DFT results

| Compound | Symmetry | Case | Functional | Remark | Result |
|---|---|---|---|---|---|
| Cu3VS3 | R-3 | - | r²SCAN+rVV10 | - | largest atomic moment 2.04 μB; magnetisation 0.22 T; size of the spin polarisation at Fermi level 99 %; lead of parallel spins over the best other order 34 meV per magnetic atom |
| rhombohedral La6MoO12 | R-3 | lanthanum interstitial (La(i)) | r²SCAN with HSE06 band edges | further charges may be stable | emission width at 300 K (hole capture at charge +2) 0.63 eV |
| Heusler TiNi2Ga | Fm-3m | - | PBEsol | - | lowest optical phonon at the zone centre (negative if imaginary) 121.2 cm⁻¹ |
| palmierite-type strontium orthovanadate (01-12) on a tetragonal zirconia(001) substrate | - | - | r²SCAN+rVV10 | - | work of separation 1.04 J/m²; shortest distance across 2.15 Å; interface dipole -1.75 eV |
| AlGaN2(0001)/TaIr3 interface | - | - | r²SCAN with HSE06 band edges | this method failed its lab check | electron barrier 2.29 eV; hole barrier 1.89 eV |
| orthorhombic NiIr5 | Cmmm | - | WC | - | density of states within about 0.2 eV of the Fermi level 1.283 states/eV per atom |
| ilmenite-type MgSnO3 | R-3 | - | r²SCANh, of the electrons alone, at long wavelengths | - | birefringence 0.084; refractive index 1.853 |
| monoclinic BaIrIn | P2_1/c | - | r2SCAN | - | mean Bader charge (Ba) 1.24 e; mean Bader charge (Ir) -1.31 e; mean Bader charge (In) 0.07 e |
| HfNF | P21/c | - | an optimally tuned hybrid (PBE-based, with a spin-orbit correction) | - | calculated excess of the least direct gap over the band gap, by the optimally tuned hybrid 0.44 eV |
| trigonal Cr5Ga | P-3m1 | - | r2SCAN | - | shear modulus 112 GPa; Young's modulus 250 GPa |
| CoTeSe | P213 | (100) surface, slab: large | RPBE | - | adsorption energy of COOH by RPBE -0.13 eV; adsorption energy of HCOO by RPBE -0.46 eV; adsorption energy of COOH less that of HCOO by RPBE 0.33 eV |
| tetragonal SrAgBi | I4_1md | at 4 GPa | WC | - | density of states within about 0.2 eV of the Fermi level 0.363 states/eV per atom |